Computed values

PBE gives Sr4HfZrTi2O12 (space group I4/mmm) a conventional cell volume of 532.9 Å³ and a number of formula units Z of 2.

PBEsol predicts that InGaN2 (space group P3m1) has a unit cell volume of 106.8 Å³, a number of atoms in the cell of 8 and a volume per atom of 13.35 Å³.

PET-MAD-S 1.6 (machine-learned potential) predicts that Ti$_{3}$Si$_{5}$Ge (space group C2, no. 5) has a unit cell volume of 255.0 Å³ and a number of atoms in the cell of 18.

PET-MAD-S 1.6 (machine-learned potential) predicts that Nb$_{2}$Ti$_{2}$ZrN$_{5}$ (space group R3m, no. 160) has a unit cell volume (hexagonal axes, Z = 3) of 316.7 Å³ and a volume per atom of 10.56 Å³.

r2SCAN predicts that Li4ZrS4 (space group I-42m) has a volume of the conventional unit cell of 394.2 Å³, a number of atoms in the cell of 18 and a volume per atom of 21.90 Å³.

r2SCAN+U gives Mo$_{2}$InFeMg$_{2}$O$_{8}$ (space group Imm2, no. 44) a conventional cell volume of 327.6 Å³ and a number of formula units Z of 2.

r2SCAN predicts that BiTlO$_{4}$ (space group I4$_{1}$md, no. 109) has a cell volume V (Z = 4) of 341.3 Å³.

r2SCAN predicts that Zr3Al (space group Pm-3m) has a cell volume V (4 atoms) of 83.84 Å³.

r2SCAN+rVV10 predicts that MnKRbS$_{3}$ (space group P$\bar{1}$, no. 2) has a cell volume V of 330.1 Å³, a number of atoms in the cell of 12 and a volume per atom of 27.51 Å³.

r2SCAN gives AlNbC2 (space group P-6m2) a cell volume (4 atoms) of 42.96 Å³.

PBEsol predicts that In$_{2}$Ba$_{3}$P$_{4}$ (space group C2/c, no. 15) has a unit cell volume (36 atoms) of 1051 Å³.

PBEsol gives Ga$_{2}$B$_{3}$N$_{2}$P$_{3}$ (space group Cm, no. 8) a unit cell volume (20 atoms) of 244.3 Å³ and a volume per atom of 12.21 Å³.

r2SCAN gives PbPtLi$_{2}$ (space group R3m, no. 160) a unit-cell volume (hexagonal axes) of 395.3 Å³ and a number of atoms in the cell of 24.

rSCAN gives InVHf$_{2}$ (space group P4/mmm, no. 123) a unit cell volume (4 atoms) of 78.32 Å³.

r2SCAN predicts that AuNiNb$_{6}$ (space group Pm$\bar{3}$, no. 200) has a cell volume (Z = 1) of 136.4 Å³ and a volume per atom of 17.05 Å³.

PBE gives Cu a unit-cell volume of 48.02 Å³, a number of atoms in the cell of 4 and a volume per atom of 12.01 Å³.